{"formula": "V₃Ca₅O₁₃", "sg": "#2", "xc": "r²SCAN+U", "conventional cell volume [Å³]": 572.0, "number of formula units Z": 2}
{"formula": "W₂VTa₃N₆", "sg": "#25", "xc": "PET-OMAD-S (machine-learned potential)", "conventional cell volume (12 atoms) [Å³]": 121.6}
{"formula": "BeCH₄Br₂", "sg": "#40", "xc": "r²SCAN+D3", "conventional cell volume [Å³]": 506.6, "number of atoms in the cell": 32}
{"formula": "C₄H₉ClN₂", "sg": "#15", "xc": "r²SCAN+rVV10", "conventional cell volume (Z = 8) [Å³]": 1155}
{"formula": "GaYCaO₄", "sg": "#62", "xc": "HSE06", "conventional cell volume (28 atoms) [Å³]": 337.1}
{"formula": "SnSi4C", "sg": "Imm2", "xc": "r²SCAN", "conventional cell volume [Å³]": 222.5, "number of formula units Z": 2, "volume per atom [Å³]": 18.54}
{"formula": "Ga₃InMg₂O₈", "sg": "#166", "xc": "MACE-MPA-0 (machine-learned potential)", "conventional cell volume (hexagonal axes) [Å³]": 477.3, "number of formula units Z": 3, "volume per atom [Å³]": 11.36}
{"formula": "BiRbOF₂", "sg": "#129", "xc": "r²SCAN", "conventional cell volume [Å³]": 173.5, "number of atoms in the cell": 10, "volume per atom [Å³]": 17.35}
{"formula": "Ni₄Ti₃", "sg": "#148", "xc": "PBEsol", "conventional cell volume (hexagonal axes) [Å³]": 530.7, "number of formula units Z": 6}
{"formula": "Be₂C₃", "sg": "#58", "xc": "PET-OMAD-S (machine-learned potential)", "conventional cell volume [Å³]": 79.44, "number of formula units Z": 2}
{"formula": "AgLiB₂Se₄", "sg": "#82", "xc": "optB86b-vdW", "conventional cell volume [Å³]": 296.0, "number of formula units Z": 2, "volume per atom [Å³]": 18.50}
{"formula": "SbAsSe₃", "sg": "#62", "xc": "r²SCAN", "conventional cell volume [Å³]": 537.4, "number of formula units Z": 4}
{"formula": "Ir2Cu", "sg": "I4/mcm", "xc": "PBEsol", "conventional cell volume [Å³]": 161.5, "number of atoms in the cell": 12}
{"formula": "BaCo₂(PO₄)₂·H₂O", "sg": "#5", "xc": "r²SCAN+U", "conventional cell volume (32 atoms) [Å³]": 376.3}
{"formula": "PtY₂C", "sg": "#166", "xc": "r²SCAN", "conventional cell volume (hexagonal axes, 12 atoms) [Å³]": 235.8}
{"formula": "Cu₂C₂N₂TeS", "sg": "#6", "xc": "PBEsol", "conventional cell volume [Å³]": 156.0, "number of formula units Z": 1}
{"formula": "Al₃CuLiNiZr₃", "sg": "#190", "xc": "MACE-MPA-0 (machine-learned potential)", "conventional cell volume (Z = 2) [Å³]": 297.7, "volume per atom [Å³]": 16.54}
{"formula": "PtRh₅Cr₆", "sg": "#71", "xc": "PBEsol", "remark": "doubtful", "conventional cell volume (Z = 2) [Å³]": 302.8}
{"formula": "Ga₅Ge₂", "sg": "#12", "xc": "r²SCAN", "conventional cell volume (Z = 4) [Å³]": 642.6}
{"formula": "TiSi2O6", "sg": "C2", "xc": "PBEsol", "conventional cell volume [Å³]": 265.6, "number of atoms in the cell": 18}
{"formula": "BiAgCa", "sg": "#216", "xc": "r²SCAN", "conventional cell volume (12 atoms) [Å³]": 333.5}
{"formula": "PbPd₃CsS₂", "sg": "#166", "xc": "r²SCAN", "conventional cell volume (hexagonal axes) [Å³]": 590.7, "number of atoms in the cell": 21, "volume per atom [Å³]": 28.13}
{"formula": "PtZr₆Sb₂", "sg": "#189", "xc": "r²SCAN", "conventional cell volume [Å³]": 198.2, "number of atoms in the cell": 9, "volume per atom [Å³]": 22.02}
{"formula": "NbTlO₄", "sg": "#13", "xc": "HSE06", "conventional cell volume (Z = 2) [Å³]": 152.4, "volume per atom [Å³]": 12.70}